{"formula": "Cu2MoO4", "sg": "Fddd", "xc": "r²SCAN", "electron polaron level below the CBM [eV]": 0.75, "self-trapping energy of the electron polaron [eV]": 0.21, "depth of the self-trapped electron level on Mo [eV]": 0.75}
{"formula": "ilmenite-type ZnTiO3", "sg": "R-3", "xc": "r²SCAN", "electron polaron level below the CBM [eV]": 1.31, "self-trapping energy of the electron polaron [eV]": 0.50, "self-trapping energy of a metal- or metalloid-centered electron polaron [eV]": 0.50}
{"formula": "monoclinic K2TeO4", "sg": "P21/c, no. 14", "xc": "r²SCAN", "electron polaron level below the CBM [eV]": 3.10, "self-trapping energy of the electron polaron [eV]": 1.01, "depth of the self-trapped electron level on Te [eV]": 0.00}
{"formula": "hexagonal perovskite Ba5Ta4O15", "xc": "r²SCAN", "electron polaron level below the CBM [eV]": 0.87, "self-trapping energy of the electron polaron [eV]": 0.19, "depth of the self-trapped electron level on Ta [eV]": 0.87}